First-principles data

Crystal	Space group	Method	Result
Zn₂CuO₃	Imm2	r²SCAN	crystal density 5.99 g/cm3; ΔE vs. competing phases 121 meV per atom; energy of cohesion 3.79 eV per atom
Al₃ScY₅	P6̄2m	r²SCAN	crystal density 4.08 g/cm3